{"formula": "La2CoGe", "sg": "R3m", "xc": "DFT (r2SCAN)", "unit cell volume (hexagonal axes, Z = 3) [Å³]": 353.2}
{"formula": "Tc3Al2Si4", "sg": "C2, #5", "xc": "DFT (r2SCAN)", "cell volume [Å³]": 237.2, "number of atoms in the cell": 18}
{"formula": "Mn2HgCd", "sg": "I4/mmm, #139", "xc": "DFT (r2SCAN)", "cell volume V (8 atoms) [Å³]": 144.1}
{"formula": "ZrOTe", "sg": "Cmcm, #63", "xc": "r²SCAN+rVV10", "cell volume (Z = 4) [Å³]": 251.3, "volume per atom [Å³]": 20.94}
{"formula": "ScNi2Al", "sg": "P63/mmc, #194", "xc": "HSEsol", "cell volume (8 atoms) [Å³]": 112.2}
{"formula": "MnP-type nickel monosilicide", "xc": "PET-OMat-S (machine-learned potential)", "cell volume (8 atoms) [Å³]": 96.91, "volume per atom [Å³]": 12.11}
{"formula": "D022 niobium trialuminide", "xc": "DFT (r2SCAN)", "unit-cell volume (8 atoms) [Å³]": 126.1}
{"formula": "Cu2SnO5", "sg": "C2/c, #15", "xc": "r²SCAN+rVV10", "volume of the conventional unit cell [Å³]": 328.0, "number of formula units Z": 4}
{"formula": "SbO2", "sg": "P42/mnm", "xc": "DFT-PBEsol", "conventional cell volume (6 atoms) [Å³]": 81.25, "volume per atom [Å³]": 13.54}
{"formula": "MgBeCd2Te4", "sg": "Cm, #8", "xc": "r²SCAN+rVV10", "conventional cell volume (16 atoms) [Å³]": 495.5}
{"formula": "Pt5Cu", "sg": "P-62m, #189", "xc": "DFT-PBEsol", "volume of the unit cell (Z = 1) [Å³]": 87.56, "volume per atom [Å³]": 14.59}
{"formula": "L10 CoPd", "xc": "DFT-PBEsol", "volume of the conventional unit cell [Å³]": 25.49, "number of atoms in the cell": 2}